Computed values

HSE06+SOC run on monoclinic Hg3SeS2 (No. 9) finished: mh* in the heaviest direction = 0.91 m_e, mdh* = 1.2 m_e, effective density of states for holes at T = 300 K = 3.2e+19 cm⁻³